DFT results

At the rev-vdW-DF2 level, ilmenite-type MgSnO3 [R-3] shows a conventional cell volume (hexagonal axes, 30 atoms) of 344.4 Å³. At the r2SCAN+rVV10 level, PtBr2 [P2_1/c] shows a cell volume V of 321.8 Å³ and a number of atoms in the cell of 12. At the r²SCAN level, Gd2La2ON3 [Pm] shows a volume of the unit cell (8 atoms) of 132.7 Å³. According to r²SCAN, Fe4Ru3Ga [R-3m] has a conventional cell volume (hexagonal axes, Z = 3) of 310.8 Å³. According to r²SCAN, VSO4 [Cmcm] has a volume of the conventional unit cell of 274.6 Å³ and a number of atoms in the cell of 24. At the r2SCAN+rVV10 level, GeAs2Te4 [Pnma] shows a unit cell volume (Z = 4) of 818.2 Å³ and a volume per atom of 29.22 Å³. According to PET-OMat-S (machine-learned potential), Li2FeSiO4 [Amm2] has a cell volume V (16 atoms) of 170.8 Å³. According to r²SCAN, TlTi4V2O4N4 [P2_1] has a volume of the unit cell (30 atoms) of 354.3 Å³. According to SevenNet-l3i5 (machine-learned potential), ZrMoCSi [R3m] has a unit cell volume (hexagonal axes) of 173.5 Å³ and a number of atoms in the cell of 12. According to GGA-PBE, LiInTe2 [P3m1] has a unit cell volume (Z = 1) of 137.5 Å³ and a volume per atom of 34.38 Å³. According to PET-MAD-S 1.6 (machine-learned potential), A15 V3Si [Pm-3n] has a conventional cell volume of 102.5 Å³, a number of formula units Z of 2 and a volume per atom of 12.82 Å³. At the r²SCAN level, CsPd3S4 [P6/mmm] shows a unit cell volume (8 atoms) of 215.1 Å³ and a volume per atom of 26.89 Å³. According to r²SCAN, CrSn2TaO8 [Immm] has a volume of the unit cell of 551.1 Å³ and a number of formula units Z of 4. At the r2SCAN+rVV10 level, Cs8Cu16ZrV7Se32 [P1] shows a unit cell volume of 1668 Å³ and a number of formula units Z of 1. According to r2SCAN+rVV10, LaLuSe3 [P2_1/m] has a conventional cell volume of 1073 Å³ and a number of atoms in the cell of 40. According to GGA-PBEsol, ThPdSn [F-43m] has a volume of the unit cell (12 atoms) of 302.3 Å³. According to HSE06+D3, KAg2PS4 [I-42m] has a unit-cell volume of 344.8 Å³, a number of formula units Z of 2 and a volume per atom of 21.55 Å³. According to MACE-MPA-0 (machine-learned potential), Co2AuIn [P4/mmm] has a unit cell volume (Z = 1) of 60.03 Å³ and a volume per atom of 15.01 Å³. According to r²SCAN, Pt2InSn2 [P-3m1] has a cell volume V (Z = 1) of 107.6 Å³. According to HSE, Hf2ZrTi3Sn3 [Amm2] has a volume of the unit cell of 367.7 Å³ and a number of formula units Z of 2. According to GGA-PBE, Li2TaNbO6 [Pmm2] has a conventional cell volume of 126.9 Å³ and a number of formula units Z of 1. At the PBEsol+D3(BJ) level, MgO [Fm-3m] shows a unit-cell volume of 72.58 Å³ and a number of formula units Z of 4. According to r²SCAN, ScPt2Cu [I4/mmm] has a volume of the conventional unit cell (8 atoms) of 121.9 Å³. At the r²SCAN level, MgZrO3 [P4mm] shows a conventional cell volume (5 atoms) of 70.86 Å³.